Simulation summary

## In₂Au₂Sb (No. 164)
PBEsol results
unit-cell volume (Z = 1): 117.5 Å³
volume per atom: 23.50 Å³

## CoCrO₃ (No. 161)
vdW-DF-cx results
remark: not the ground state
volume of the conventional unit cell (hexagonal axes, Z = 6): 269.2 Å³

## Mg32PtV7O40 (P2/m)
r2SCAN+U results
unit cell volume (80 atoms): 765.6 Å³

## W₂LiN₄H₃ (No. 156)
vdW-DF3-opt2 results
cell volume: 94.30 Å³
number of formula units Z: 1

## Al3B5Sb5As3 (P3m1)
r²SCAN results
volume of the conventional unit cell (Z = 1): 322.9 Å³

## FeCuO₃ (No. 148)
r2SCAN+U results
unit cell volume (hexagonal axes, Z = 6): 292.8 Å³

## SnNiCuSc (No. 216)
PET-OMat-S (machine-learned potential) results
unit cell volume: 252.7 Å³
number of formula units Z: 4

## GaCo₈Mn₈Ti₁₅ (No. 160)
r²SCAN results
unit cell volume (hexagonal axes, Z = 3): 1255 Å³